Calculated properties

formula & space group & system & method & result \\
\hline
V$_{3}$IrAl$_{2}$ & P6/mmm, #191 & (0001)-oriented surface & DFT-PBEsol & surface energy 2.37 J/m^2 \\
Cr$_{2}$O$_{5}$ & Pmmn, #59 & 300 K & r2SCAN+U+rVV10 & a-axis phonon thermal conductivity κ$_{ph}$ 8.4 W/m-K; phonon thermal conductivity along b 7.2 W/m-K; c-axis lattice thermal conductivity 2.1 W/m-K \\